DFT results

formula & symmetry & functional & density of states within about 0.2 eV of the Fermi level [states/eV per atom] & mean Fermi velocity [10⁵ m/s] & Drude plasma energy (mean over directions) [eV] & resistivity times mean free path, ρλ (mean over directions) [10⁻¹⁶ Ω m²] \\
\hline
WMoRuNi & Pmm2 & r2SCAN & 0.916 & 3.540 & 5.377 & 7.588 \\